Calculated properties

a film of ScRh3(100) on ScNiBi(100) was studied in r2SCAN+rVV10, where its minimum atom–atom distance between film and substrate equals 2.43 Å and its interface dipole potential equals 1.15 eV.
Fm-3m ThP(100) on R-3c InF3(11-20) was studied in r2SCAN+rVV10, where its minimum atom–atom distance between film and substrate equals 2.10 Å and its interface dipole potential equals -2.94 eV.
I-4 Ni3P(110) on I41md NbP(001) was studied in r2SCAN+rVV10, where its minimum atom–atom distance between film and substrate equals 2.33 Å.
a film of Pb(110) on CuBr(110) was studied in r2SCAN+rVV10, where its minimum atom–atom distance between film and substrate equals 2.69 Å and its interface dipole potential equals -1.10 eV.
a film of δ-NbN(100) on MgTe2O5(110) was studied in r2SCAN+rVV10, where its minimum atom–atom distance between film and substrate equals 2.14 Å and its interface dipole potential equals -1.72 eV.
a film of VRh3(100) on CuInTe2(001) was studied in r2SCAN+rVV10, where its minimum atom–atom distance between film and substrate equals 2.59 Å.
Pnma ZrGe(110) on F-43m ZnSe(110) was studied in r2SCAN+rVV10, where its minimum atom–atom distance between film and substrate equals 2.46 Å and its interface dipole potential equals -0.89 eV.
Within r2SCAN+rVV10, a film of NiGe(011) on BaO2(110) is found to have a minimum atom–atom distance between film and substrate of 1.71 Å and an interface dipole potential of 1.87 eV.
Within r2SCAN+rVV10, a film of Cu3NbS4(110) on La2Hf2O7(110) is found to have a minimum atom–atom distance between film and substrate of 1.91 Å.
Within r2SCAN+rVV10, a film of InGaZnO4(11-20) on trigonal SiO2(10-10) is found to have a minimum atom–atom distance between film and substrate of 1.61 Å.
a film of MoP(10-11) on GdGaO3(100) was studied in r2SCAN+rVV10, where its minimum atom–atom distance between film and substrate equals 2.11 Å and its interface dipole potential equals 0.50 eV.
Within r2SCAN+rVV10, P-4m2 AlInAs2(001) [zincblende (100)] on I-42d CdSnP2(100), fit 3 is found to have a d_min across the interface of 2.34 Å.
Within r2SCAN+rVV10, a film of Nb(100) on Fe2O3(01-12) is found to have a minimum atom–atom distance between film and substrate of 2.04 Å and an interface dipole potential of -0.861 eV.
Fm-3m LaSe(100) on Pnma YF3(010) was studied in r2SCAN+rVV10, where its minimum atom–atom distance between film and substrate equals 2.58 Å and its interface dipole potential equals -0.07 eV.
Within r2SCAN+rVV10, a film of Ba2In2O5(100) on AlSb(100) is found to have a minimum atom–atom distance between film and substrate of 1.71 Å.
Within r2SCAN+rVV10, a film of CuAl2(110) on GaF3(0001) is found to have a minimum atom–atom distance between film and substrate of 1.82 Å and an interface dipole potential of -2.94 eV.
a film of PdAs2(100) on PtGeSe(100), lattice match 2 was studied in r2SCAN+rVV10, where its minimum atom–atom distance between film and substrate equals 2.50 Å and its interface dipole potential equals 0.0109 eV.
Within r2SCAN+rVV10, P6422 TaSi2(10-10) on P21/m HfSe3(001) is found to have a minimum atom–atom distance between film and substrate of 2.61 Å and an interface dipole potential of -1.24 eV.
I41md NbAs(103) on Ama2 Sr2GeSe4(010) was studied in r2SCAN+rVV10, where its minimum atom–atom distance between film and substrate equals 2.68 Å and its interface dipole potential equals 1.15 eV.
Within r2SCAN+rVV10, P-43m Cu3NbSe4(110) on Pmc21 AlGaN2(100) [wurtzite (11-20)] is found to have a minimum atom–atom distance between film and substrate of 1.93 Å.
a film of Zn(0001) on CdZnTe2(100) [zincblende (110)] was studied in r2SCAN+rVV10, where its minimum atom–atom distance between film and substrate equals 2.69 Å and its interface dipole potential equals -0.381 eV.
Within r2SCAN+rVV10, P3221 SiO2(10-10) on Imm2 SrSi6N8(010) is found to have a minimum atom–atom distance between film and substrate of 1.64 Å.
a film of SiO2(100) [P4_12_12] on AlInP2(100) [zincblende (110)] was studied in r2SCAN+rVV10, where its minimum atom–atom distance between film and substrate equals 1.67 Å.
a film of HfTe5(010) on AlF3(0001) was studied in r2SCAN+rVV10, where its minimum atom–atom distance between film and substrate equals 3.25 Å and its interface dipole potential equals -0.20 eV.